Calculated properties

crystal; space group; theory; remark; net magnetic moment per formula unit [μB]
tetragonal Zn2NiTi3; P4/mmm; r2SCAN+rVV10; -; 1.42
L10 NiFe; P4/mmm; PBEsol; -; 3.28
B2 CoAl; Pm-3m; r²SCAN; in its own antiferromagnetic order; 0.00
rhombohedral MnBaF6; R-3m; LDA; -; 3.00
trigonal AlGaN2; P3m1; r²SCAN; -; 0.00
tetragonal SnNi3Zn4Mg24O32; I4/mmm; r2SCAN+U; the magnetic order is undecided; 0.07
AgCoAlF6; P321; PBE+U; another spin order may be lower; 3.00
monoclinic V2NiCu2O8; P21/c; r²SCAN; -; 0.00
Rh2TiIn; I4/mmm; r²SCAN; -; 0.00
monoclinic Ta2Ti2CrVC6; C2; r2SCAN+rVV10; "doubtful; another spin order may be lower"; 1.23
Ba2CaCuFe2F14; C2/c; r2SCAN+U; -; 9.0
Heusler Ni2TiGa; Fm-3m; PBE; -; 0.00
NaAl3Si3O11; P21/c; r²SCAN; -; 0.00
orthorhombic CuLi4NCl2; Immm; HSE06; -; 0.00
triclinic Co6Rh4PtIr; P1; PBEsol; another spin order may be lower; 12.63
C1b MnNiSb; -; PBEsol+SOC; -; 4.00
tetragonal MnNaAs; P4/nmm; AM05; not the ground state; 1.89
trigonal InHgMoF6; P312; LDA; "doubtful: it relaxed to a cell whose proportions differ from the given one's by over 8%; another spin order may be lower"; 1.00
hexagonal AlGa2Zr6; P-62m; r²SCAN; -; 0.00
orthorhombic AuRhYSi; Cmcm; PBEsol; -; 0.00
marcasite FeTe2; Pnnm; r2SCANh; -; 0.00
tetragonal TaTiO4; I-4m2; PBE; -; 0.78
orthorhombic NbBaO2N; Pmc21; r²SCAN; -; 0.00
triclinic CoLaSrO4; P-1; r2SCAN+U; -; 0.00
monoclinic GaCuY2; P21/m; r²SCAN; -; 0.14
tetragonal TiBi2SrO6; P4/mmm; HSE06; another spin order may be lower; 2.21
triclinic PdTl2As4Se8; P-1; r2SCAN+rVV10; -; 0.00
monoclinic SnThBa2O6; C2/m; r²SCAN; -; 0.00
tetragonal V2Nb3N5; I4/mmm; PBEsol; another spin order may be lower; 1.46
rhombohedral CaCs4I6; R-3c; r²SCAN; -; 0.00
SrCdTl2; P4/mmm; PBEsol; -; 0.00
tetragonal Cs3N3Se; P-421m; r²SCAN; -; 0.00